Pa3̄ RuTe₂(100)/I4̄2d ZnSnSb₂(100) interface by r2SCAN+rVV10 => separation work 0.88 J/m², shortest interfacial contact distance 2.60 angstrom, interface dipole 0.13 eV
P2₁/c TaON(100)/P2₁ HfZrO₄(001) [ferroelectric hafnia (100)] interface by r2SCAN+rVV10 => separation work 3.16 J/m², shortest interfacial contact distance 2.01 angstrom, interface dipole 0.568 eV
Amm2 BaTiO3(100) on Pnma BaCu2S2(100) by r2SCAN+rVV10 => separation work 1.19 J/m², shortest interfacial contact distance 2.40 angstrom
P6₃/mmc RhTe(101̄0)/Pmc2₁ ScAlN₂(110) [wurtzite (10-10)] interface by r2SCAN+rVV10 (remark: this method failed a lab check: work of separation) => separation work 0.880 J/m²
I4/mmm La₂BiO₂(103)/I4₁/amd TbPO₄(110) interface by r2SCAN+rVV10 (remark: this method failed a lab check: work of separation) => separation work 0.77 J/m²
Fm3̄m NbN(100)/I4/mmm Sr₄As₂O(001) interface by r2SCAN+rVV10 (remark: this method failed a lab check: work of separation) => separation work 0.857 J/m²
Pm3̄m NbIr₃(100)/Fm3̄m LiI(100) interface by r2SCAN+rVV10 (remark: this method failed a lab check: work of separation) => separation work 0.99 J/m²
Fm-3m NbC(100) on P63/mmc La(0001) by r2SCAN+rVV10 => separation work 2.60 J/m², shortest interfacial contact distance 2.58 angstrom, contact potential difference 0.34 eV
R3̄m As(0001)/P4̄3m Cu₃NbSe₄(110) interface by r2SCAN+rVV10 (remark: this method failed a lab check: work of separation) => separation work 0.47 J/m²
P4/nmm ZrSiSe(001)/I4̄2d SiO₂(110) interface by r2SCAN+rVV10 (remark: this method failed a lab check: work of separation) => separation work 1.17 J/m²
P6₃/mmc Ru(0001)/P4₂/mnm MgF₂(101) interface by r2SCAN+rVV10 (remark: this method failed a lab check: work of separation) => separation work 0.823 J/m²
Fm3̄m PbSe(100)/P4̄m2 AlInP₂(100) [zincblende (110)] interface by r2SCAN+rVV10 => separation work 0.704 J/m², shortest interfacial contact distance 2.41 angstrom, interface dipole -0.718 eV
P6̄m2 LiPd(0001)/P6₃/mmc La(0001) interface by r2SCAN+rVV10 => separation work 3.38 J/m², shortest interfacial contact distance 2.64 angstrom, contact potential difference 1.85 eV
Im3̄m Li(110)/Cmmm BiTi₈O₇(010) interface by r2SCAN+rVV10 => separation work 1.51 J/m², shortest interfacial contact distance 1.84 angstrom, contact potential difference -0.978 eV
P6̄m2 TaN(101̄0)/P6̄2m CaAgP(101̄0) interface by r2SCAN+rVV10 (remark: this method failed a lab check: work of separation) => separation work 1.42 J/m²
Fm3̄m BaO(100)/P2₁3 FeSi(100) interface by r2SCAN+rVV10 => separation work 1.11 J/m², shortest interfacial contact distance 1.70 angstrom, interface dipole -2.95 eV